Crystal & Space group & System & Theory & K$_{0}$ [GPa] & lab value \\
\hline
hcp gadolinium metal & P6$_{3}$/mmc, #194 & - & AM05 & 36 & bulk modulus = 38 GPa (293 K, adiabatic) \\
monoclinic Mg$_{2}$Pd$_{5}$ & C2/m, #12 & - & r²SCAN & 135 & - \\
orthorhombic NiPtGe$_{4}$ & P2$_{1}$2$_{1}$2, #18 & 2/2 superlattice & PBEsol & 126 & - \\
monoclinic Ti$_{2}$CoIn & C2/m, #12 & - & r²SCAN & 111 & - \\